Calculated properties

1. PbCu2O2 in C2/c: rev-vdW-DF2 volume of the conventional unit cell (Z = 4) 305.0 Å³, volume per atom 15.25 Å³
2. K₂SrBe₂F₈ in No. 166: r²SCAN volume of the conventional unit cell (hexagonal axes, Z = 3) 510.1 Å³, volume per atom 13.08 Å³
3. Ru2PdNi3GeSi2 in Ama2: GGA-PBEsol volume of the conventional unit cell (Z = 4) 442.2 Å³
4. TiMoN₂ in No. 156: PET-MAD-S 1.6 (machine-learned potential) volume of the conventional unit cell 118.8 Å³, number of formula units Z 3
5. MoMnC in No. 14: GGA-PBEsol volume of the conventional unit cell (12 atoms) 130.3 Å³
6. Co2Pt2Ni in Imm2: EAM (force field) volume of the conventional unit cell 124.9 Å³, number of atoms in the cell 10
7. Ca₂C in No. 225: r²SCAN volume of the conventional unit cell (Z = 4) 245.0 Å³
8. Mg2Cu3Si in P63/mmc: r²SCAN volume of the conventional unit cell 167.6 Å³, number of atoms in the cell 12
9. Sr₂Pb₄Te₃Se₃ in No. 12: PET-OMat-S (machine-learned potential) volume of the conventional unit cell 802.8 Å³, number of formula units Z 2, volume per atom 33.45 Å³
10. In₂NSb in No. 160: r²SCAN volume of the conventional unit cell (hexagonal axes, Z = 3) 289.5 Å³, volume per atom 24.12 Å³
11. Sc3SbTe2 in Cmcm: r2SCAN+rVV10 volume of the conventional unit cell 612.7 Å³, number of formula units Z 4
12. NaLi₃AgCl₃Br₂ in No. 44: GGA-PBEsol volume of the conventional unit cell 399.3 Å³, number of atoms in the cell 20
13. Ba₃ZrTi₂O₉ in No. 38: rigid-ion Morse (force field) (remark: doubtful) volume of the conventional unit cell 404.0 Å³, number of atoms in the cell 30
14. PtSSe in P63mc: r2SCAN+rVV10 volume of the conventional unit cell 123.6 Å³, number of formula units Z 2
15. Cu₂Al₉ in No. 14: SevenNet-0 (machine-learned potential) volume of the conventional unit cell (Z = 2) 351.2 Å³
16. GeSSe in No. 156: r2SCAN+D3(BJ) volume of the conventional unit cell 63.28 Å³, number of formula units Z 1, volume per atom 21.09 Å³
17. TaV₂O₆ in No. 136: r2SCAN+U volume of the conventional unit cell (18 atoms) 191.2 Å³
18. C₁₀H₆Br₂N₂O₄ in No. 2: HSE06+D3 volume of the conventional unit cell (24 atoms) 305.7 Å³
19. Zr₂Ru₃In in No. 123: TM volume of the conventional unit cell (Z = 1) 101.3 Å³
20. Na₂NiV₂O₄F₆·2H₂O in No. 14: r2SCAN+U volume of the conventional unit cell 436.4 Å³, number of atoms in the cell 42, volume per atom 10.39 Å³
21. Ni in No. 225: r²SCAN volume of the conventional unit cell (4 atoms) 42.10 Å³, volume per atom 10.53 Å³
22. CaNb₂In₄ in No. 139: GGA-PBEsol volume of the conventional unit cell 303.4 Å³, number of atoms in the cell 14
23. SrC₂ in No. 136: rev-vdW-DF2 volume of the conventional unit cell (6 atoms) 121.9 Å³
24. Hf₄C₃N in No. 123: MS0 volume of the conventional unit cell (Z = 1) 96.82 Å³